Task: estimate the r2SCAN+rVV10 result for Nb3VO6(SO4)4 in P1.
Answer: unit cell volume (Z = 1) 379.8 Å³ and volume per atom 12.66 Å³

Q: What does r2SCAN+U+rVV10 give for Ca2NiF6 in P-3?
A: The cell volume (9 atoms) is 101.3 Å³ and the volume per atom is 11.26 Å³.

Task: estimate the PBEsol result for Pb4AlRuTa2O12 in I4/mmm.
Answer: unit cell volume (40 atoms) 497.1 Å³

Task: estimate the PBE result for Ba2SrHf3O9 in No. 123.
Answer: volume of the unit cell 219.1 Å³ and number of atoms in the cell 15

Q: What does r2SCAN+U+rVV10 give for FeVO4 in No. 2?
A: The unit cell volume (Z = 2) is 139.8 Å³.

Q: What does r²SCAN give for Sn3NiN in No. 63?
A: The cell volume V is 346.0 Å³ and the number of formula units Z is 4.

Q: What does SCAN give for Ca2HgNSb in No. 123?
A: The cell volume V is 108.9 Å³, the number of atoms in the cell is 5 and the volume per atom is 21.78 Å³.

Q: What does MACE-MPA-0 (machine-learned potential) give for ScZrBi in P4/nmm?
A: The cell volume V is 146.7 Å³ and the number of atoms in the cell is 6.

Task: estimate the PBE+U result for Rb2FeAs2O7 in No. 9.
Answer: unit cell volume 993.6 Å³, number of formula units Z 4 and volume per atom 20.70 Å³

Q: What does PBEsol give for Nb3MoCo3 in No. 183?
A: The unit-cell volume is 96.77 Å³ and the number of formula units Z is 1.

Q: What does r²SCAN give for CaLa2Rh in No. 166?
A: The unit cell volume (hexagonal axes) is 442.1 Å³ and the number of atoms in the cell is 12.

Task: estimate the r2SCAN+rVV10 result for Al4GeSb2Te in No. 121.
Answer: volume of the unit cell (16 atoms) 445.8 Å³ and volume per atom 27.86 Å³

Q: What does PET-OMAD-S (machine-learned potential) give for SrScIn in No. 129?
A: The unit cell volume (6 atoms) is 186.3 Å³.

Task: estimate the PBEsol result for HfZr2N3 in No. 71.
Answer: volume of the unit cell 139.8 Å³ and number of formula units Z 2

Task: estimate the PBEsol result for Ba3Nb2HfO9 in No. 164.
Answer: cell volume V (15 atoms) 206.1 Å³

Task: estimate the r²SCAN result for Au3InSb2 in Cmcm.
Answer: cell volume V (Z = 4) 559.5 Å³

Q: What does r²SCAN give for TaMoB2 in Amm2?
A: The cell volume (Z = 2) is 86.00 Å³.

Q: What does PET-OMAD-S (machine-learned potential) give for MgHg7Te8 in No. 121?
A: The unit-cell volume is 1103 Å³ and the number of atoms in the cell is 32.

Task: estimate the r2SCAN+rVV10 result for Mg2CdZn2Te5 in No. 119.
Answer: volume of the unit cell 629.4 Å³ and number of atoms in the cell 20

Task: estimate the MACE-MPA-0 (machine-learned potential) result for Ti4W4Co4Ni3Pt in No. 71.
Answer: conventional cell volume 433.1 Å³ and number of formula units Z 2

Task: estimate the r²SCAN result for double perovskite Ba2CdTeO6.
Answer: volume of the unit cell (40 atoms) 586.8 Å³

Q: What does r2SCAN+rVV10 give for CdIn2SnBr6 in P4mm?
A: The unit cell volume (10 atoms) is 355.9 Å³.

Task: estimate the r²SCAN result for GdV2Al20 in No. 227.
Answer: unit cell volume 2990 Å³ and number of atoms in the cell 184

Task: estimate the r²SCAN result for LuAu2 in No. 139.
Answer: volume of the conventional unit cell (6 atoms) 118.7 Å³ and volume per atom 19.79 Å³

Task: estimate the PBEsol result for Sr3LiIn2 in No. 10.
Answer: cell volume 196.9 Å³ and number of atoms in the cell 6

Task: estimate the PBEsol result for TaTi3Si4 in No. 25.
Answer: unit-cell volume (Z = 1) 118.5 Å³

Q: What does r2SCAN+U give for KV3O7 in No. 59?
A: The unit cell volume (Z = 2) is 321.0 Å³.

Task: estimate the OFR2 result for RhPtSb2 in P-6m2.
Answer: volume of the conventional unit cell (8 atoms) 157.6 Å³

Task: estimate the PBEsol result for Li3YAs2 in No. 164.
Answer: volume of the conventional unit cell 102.0 Å³ and number of formula units Z 1

Task: estimate the r²SCAN result for Y3PtGa3Ge2 in No. 189.
Answer: volume of the conventional unit cell (9 atoms) 178.6 Å³

Q: What does r²SCAN give for Zr3BSe2 in P63/mmc?
A: The conventional cell volume is 221.2 Å³, the number of atoms in the cell is 12 and the volume per atom is 18.43 Å³.

Q: What does PBEsol give for Y3CuZrS7 in No. 186?
A: The unit cell volume is 495.6 Å³, the number of atoms in the cell is 24 and the volume per atom is 20.65 Å³.